Computed values

compound & space group & functional & remark & result \\
\hline
EuO4V & I4_1/amd & r2SCAN+rVV10 & the magnetic order is undecided & net magnetic moment 6.0 μB per formula unit \\
AlO4V & P2/c & r²SCAN & - & magnetic moment 0.00 μB/formula unit \\
Hf2N5Zr3 & R3m & r²SCAN & - & net magnetic moment per f.u. 0.00 μ_B \\
Ba2O6SbSr & Fm-3m & r²SCAN & - & total magnetic moment per formula unit 1.0 μB \\
Sb2Sn2Sr & R-3m & r²SCAN & - & magnetic moment per formula unit 0.00 μB \\
LiCuRe2O8 & F-43m & r²SCAN & - & net moment per formula unit 0.00 μB \\
CaMnSi2O6 & R-3 & r²SCAN & another spin order may be lower & net magnetic moment per f.u. 5.0 μ_B \\
CaO6Ru2Sr & I-42m & DFT-LDA & another spin order may be lower & magnetic moment per formula unit 2.11 μB \\
TaWCo6 & Pmm2 & MS-PBEl & another spin order may be lower & net moment 2.93 μB/formula unit \\
KBF4 & P6222 & GGA-PBE & - & total spin moment per formula unit 0.00 μB \\
NiP8 & C2/m & r2SCAN+rVV10 & - & total magnetic moment per formula unit 0.00 μB \\
Bi3S6Sc & R-3 & HSE06+D3 & - & magnetic moment 0.00 μB per formula unit \\
rhombohedral Bi2Se3 & R-3m & GGA-PBE & - & total magnetic moment per formula unit 0.00 μB \\
CuHf2N5Sc2 & R-3m & r²SCAN & - & magnetic moment per formula unit 0.00 μB \\
Cu2NiRh & Fm-3m & LDA (VWN) & another spin order may be lower & net moment per formula unit 1.19 μB \\
Al4Cr2Lu & I4/mmm & r²SCAN & - & magnetic moment per formula unit 0.00 μB \\
ZnGa4GeSi3O15 & P21/m & HSE & - & total spin moment 0.00 μB/formula unit \\
BeTe2Zn & Pmc2_1 & r2SCAN+rVV10 & - & total spin moment per formula unit 0.00 μB \\
In4Se5 & P-3m1 & r²SCAN & - & net magnetic moment 0.00 μB/formula unit \\
GeMn4Sb & P4mm & r²SCAN & - & total magnetic moment 0.00 μB/formula unit \\
CaCu3O12Re4 & Im-3 & r2SCAN+U & - & total spin moment 0.00 μB/formula unit \\
Si7O13 & P21 & r²SCAN & - & net magnetic moment 0.00 μB/formula unit \\
CoRuAg16 & C2/m & GGA-PBEsol & doubtful; another spin order may be lower & net magnetic moment 1.07 μB per formula unit \\
LuInS2 & R-3m & optB86b-vdW & - & total spin moment 0.00 μB per formula unit \\
CdCl2O2Sr2 & C2/m & HSEsol & - & net magnetic moment per f.u. 0.00 μ_B \\
N2TaW2 & P6_3/mmc & r²SCAN & - & magnetic moment per formula unit 0.00 μB \\
Cs3Ca2I7 & I4/mmm & r2SCAN+rVV10 & - & magnetic moment 0.00 μB per formula unit \\
HfNb5Ta2 & Cmmm & r²SCAN & - & magnetic moment 0.00 μB/formula unit \\
Sm2SiO4Te & P21/c & r²SCAN & 4f moments left out & net moment per formula unit 0.00 μB \\
InO4Re & I4_1/a & r²SCAN & - & magnetic moment 0.00 μB/formula unit \\
BeCZr & P6_3/mmc & r²SCAN & - & net magnetic moment per f.u. 0.00 μ_B \\
CrGe & P2_13 & r²SCAN & - & net moment per formula unit 0.00 μB \\